First-principles data

Compound	Symmetry	Theory	Remark	Magnetic moment [μB/formula unit]
CoPt5Fe2	I4/mmm	GGA-PBEsol	another spin order may be lower	9.79